At the DFT-r2SCAN level, HfZr5Si4 (space group No. 83) shows a states at Fermi level with spin-orbit coupling of 0.73 per eV per atom and a cohesive energy with spin-orbit coupling of 6.18 eV/atom.

At the DFT-r2SCAN level, Pt3Zn2Ga (space group Cmmm) shows a states at Fermi level with spin-orbit coupling of 0.21 per eV per atom.